Simulation summary

[r2SCAN+U] AgZnNi₂F₈ in C2/m, monoclinic: T_MFA = 72 K, Curie–Weiss temperature = -76 K, bandwidth of the spin-wave dispersion = 66 meV, maximum magnon velocity v_max = 1.8 km s⁻¹
[r2SCAN+U+rVV10] KCuMnCl₅ in C2/c, monoclinic: T_MFA = 303 K, Curie–Weiss temperature = 303 K, bandwidth of the spin-wave dispersion = 77 meV, Dsw = 116 meV Å², exchange stiffness = 0.95 pJ/m
[r2SCAN+U] Ba3Zr2VO9 in C2/m: T_MFA = 24 K, Curie–Weiss temperature = -26 K
[r²SCAN] Na7Fe3O8 in P-1: T_MFA = 890 K, Curie–Weiss temperature = -837 K, bandwidth of the spin-wave dispersion = 108 meV, maximum magnon velocity v_max = 31 km s⁻¹, slowest magnon speed = 5.6 km s⁻¹
[r²SCAN] KY₂Ti₂O₅S₂ in P4/mmm, tetragonal: T_MFA = 596 K, Curie–Weiss temperature = 596 K, bandwidth of the spin-wave dispersion = 1190 meV
[r2SCAN+U] SrFeF5 in C2/c: T_MFA = 146 K, Curie–Weiss temperature = -151 K, bandwidth of the spin-wave dispersion = 15 meV, maximum magnon velocity v_max = 9.0 km s⁻¹
[r2SCAN+rVV10] C6H8MnO4 in C2/c: T_MFA = 173 K, Curie–Weiss temperature = -223 K, bandwidth of the spin-wave dispersion = 15 meV, maximum magnon velocity v_max = 5.3 km s⁻¹
[r²SCAN] CsMnP in P4/nmm: T_MFA = 1140 K, Curie–Weiss temperature = -2280 K
[r2SCAN+U] Ra2CuMn(P2O7)2 in P1: T_MFA = 52 K, Curie–Weiss temperature = -17 K, bandwidth of the spin-wave dispersion = 31 meV, maximum magnon velocity v_max = 2.6 km s⁻¹, slowest magnon speed = 0.11 km s⁻¹
[r²SCAN] Na₈Fe₂O₇ in P2₁/c, monoclinic: T_MFA = 259 K, Curie–Weiss temperature = -256 K, bandwidth of the spin-wave dispersion = 10 meV, maximum magnon velocity v_max = 4.1 km s⁻¹, slowest magnon speed = 2.9 km s⁻¹
[r²SCAN] Pb2MgReO6 in Fm-3m: T_MFA = 323 K, Curie–Weiss temperature = 323 K, bandwidth of the spin-wave dispersion = 294 meV
[r²SCAN] La₂GdSbO₇ in Imma, orthorhombic: T_MFA = 2.1 K, Curie–Weiss temperature = -2.1 K, bandwidth of the spin-wave dispersion = 0.15 meV, maximum magnon velocity v_max = 0.089 km s⁻¹, slowest magnon speed = 0.01 km s⁻¹